GLLB-SC predicts that tetragonal NaBaMgGaSe$_{4}$ (space group I-4, tetragonal) has a calculated excess of the least direct gap over the band gap in GLLB-SC of 0.00 eV.